DFT results

Ge1 Pd1 Ti1 (Pnma, orthorhombic) was studied in SOGGA, where its unit cell volume equals 180.5 Å³ and its number of formula units Z equals 4.
O2 Ti1 (Cmc21, orthorhombic) was studied in r2SCAN, where its unit cell volume equals 584.3 Å³, its number of atoms in the cell equals 24 and its volume per atom equals 24.35 Å³.
Cu4 Ni1 Ru1 (P4/mmm, tetragonal) was studied in PBEsol, where its cell volume (6 atoms) equals 69.26 Å³.
F1 K1 O4 S1 Zn1 (C2/c, monoclinic) was studied in HSE06, where its volume of the conventional unit cell (32 atoms) equals 428.8 Å³ and its volume per atom equals 13.40 Å³.
Al2 O5 Zr1 (Cmcm, orthorhombic) was studied in rigid-ion Morse (force field), where its unit cell volume equals 358.9 Å³ and its number of formula units Z equals 4.
LiAlI4 (I-4) was studied in N12 (remark: doubtful: it relaxed to a cell whose proportions differ from the given one's by over 8%), where its volume of the conventional unit cell equals 558.6 Å³ and its number of atoms in the cell equals 12.
Within PBE, Co2 Fe1 Ni1 (P3m1, trigonal) is found to have a unit-cell volume (Z = 1) of 44.23 Å³ and a volume per atom of 11.06 Å³.
Within AM05, L12 LaSn3 (Pm-3m) is found to have a unit-cell volume (Z = 1) of 107.7 Å³.
Within PBE+U, wolframite-type MnReO4 (P2/c, monoclinic) is found to have a conventional cell volume of 142.6 Å³ and a number of atoms in the cell of 12.
Ge1 K2 O6 Te1 (P-31c, trigonal) was studied in r²SCAN+rVV10, where its volume of the unit cell equals 279.8 Å³ and its number of atoms in the cell equals 20.
Nb2Fe3Co (P63/mmc) was studied in MACE-MPA-0 (machine-learned potential), where its unit cell volume (12 atoms) equals 158.1 Å³.
Within PBEsol, wurtzite SiGe is found to have a unit cell volume (4 atoms) of 85.68 Å³ and a volume per atom of 21.42 Å³.
Within PBEsol, Cs2AgRhF6 (Fm-3m) is found to have a conventional cell volume (40 atoms) of 676.8 Å³.
Within r2SCAN, Ge1 O4 Si1 (P21/c, monoclinic) is found to have a cell volume of 95.26 Å³, a number of formula units Z of 2 and a volume per atom of 7.938 Å³.
Within r2SCAN, Ir1 O12 Y6 (R-3, rhombohedral) is found to have a unit cell volume (hexagonal axes) of 769.5 Å³, a number of atoms in the cell of 57 and a volume per atom of 13.50 Å³.
Ag5 Au1 Sn2 (Amm2, orthorhombic) was studied in PBEsol, where its unit-cell volume (16 atoms) equals 291.5 Å³.